First-principles data

At the HSE level, Mg on Al's site in GaAl2P3 [Cc] (site 4a at 0.5 0.08 0.5) shows a (0/−1) charge transition level above the VBM of 0.08 eV and a (0/−1) charge transition level below the CBM of 2.21 eV. At the HSE level, Ba on Hf's site next to interstitial H in monoclinic HfO2 [P21/c] (remark: the host may rearrange around Ba_Hf–H_i(+1)) shows a (+1/−1) charge transition level above the VBM of 1.39 eV and a (+1/−1) charge transition level below the CBM of 4.30 eV. At the DD-RSH-CAM level, P on S's site in HfS3 [P21/m] (site 2e at 0.03 0.25 0.83) shows a (+3/+2) charge transition level above the VBM of 0.53 eV, a (+3/+2) charge transition level below the CBM of 1.72 eV, a (+2/+1) charge transition level above the VBM of 0.57 eV, a (+2/+1) charge transition level below the CBM of 1.68 eV, a (+1/0) charge transition level above the VBM of 1.32 eV and a (+1/0) charge transition level below the CBM of 0.93 eV. At the PBE0 level, the Si_N-B_Si complex in beta-Si₃N₄ [No. 176] (remark: B_Si–Si_N(0) can rearrange into a lower defect; B_Si–Si_N(-2) can rearrange into a lower defect; B_Si–Si_N can rearrange into a lower defect) shows a (0/−2) charge transition level above the VBM of 4.37 eV.